DFT results

| formula | space group | theory | remark | result |
|---|---|---|---|---|
| Hf2Ni2Bi | Cmmm, orthorhombic | r2SCAN | - | magnetic moment 0.00 μB/formula unit |
| Fe3CoNi | Cmcm, orthorhombic | LDA (VWN) | another spin order may be lower | total magnetization per formula unit 9.38 Bohr magnetons |